CaVP4O12 (C2/c) by r²SCAN+U -> shear modulus 30 GPa, Young modulus 76 GPa